Computed values

| compound | symmetry | functional | result |
|---|---|---|---|
| KS | No. 189 | DFT (r2SCAN) | volume of the unit cell (12 atoms) 366.5 Å³ |
| Hg₅S₃Te₂ | No. 119 | DFT (LDA) | cell volume 563.7 Å³; number of formula units Z 2 |
| CuZnO₂ | No. 156 | DFT (PBE) | conventional cell volume (12 atoms) 143.9 Å³ |
| InAlAsSb | No. 156 | PET-OMat-S+D3(BJ) (machine-learned potential) | unit-cell volume 114.3 Å³; number of atoms in the cell 4 |
| infinite-layer SrCuO2 | P4/mmm | DFT (PBEsol) | cell volume (Z = 1) 51.71 Å³ |
| Co₂ZnNb₂O₈ | No. 15 | PBE+U | unit-cell volume 669.8 Å³; number of atoms in the cell 52 |
| MgZn₃STe₃ | No. 38 | PET-OMat-S (machine-learned potential) | conventional cell volume 453.5 Å³; number of formula units Z 2 |
| HfNb₃Ru₂ | No. 123 | MACE-MPA-0 (machine-learned potential) | unit cell volume 103.4 Å³; number of atoms in the cell 6 |
| La2ZnPtO6 | P21/c | DFT (r2SCAN) | volume of the unit cell (20 atoms) 253.5 Å³ |
| In₅N₄As | No. 44 | hybrid DFT (HSE06) | unit cell volume (20 atoms) 349.1 Å³ |
| Cu₃Ni₃Sb₂ | No. 69 | DFT (r2SCAN) | unit cell volume 428.1 Å³; number of formula units Z 4; volume per atom 13.38 Å³ |
| antifluorite Mg₂Ge | - | PET-MAD (a learned potential that was trained on r2SCAN), at its own relaxed structure and not DFT's | cell volume 258.1 Å³; number of formula units Z 4 |